crystal, space group, functional, electron effective mass [m₀]
KRb₅Br₆, "C2/m, no. 12", r2SCAN+rVV10, 0.39
AlSiTaO6, P42nm, r²SCAN, 0.98
K2Ag2HfS4, C222, r2SCAN+rVV10, 0.42
Ba2Sr2SbBr5, Immm, vdW-DF-cx, 0.40
BiCa₂SbO₆, "R-3, no. 148", r²SCAN, 0.62
C₂₃H₁₄Br₂O, "P-1, no. 2", r2SCAN+rVV10, 7.00
U₂ScTl₃Se₆, "C2/m, no. 12", r2SCAN+rVV10, 1.20
PdAgCsCl₆, "P312, no. 149", r2SCAN+rVV10, 6.60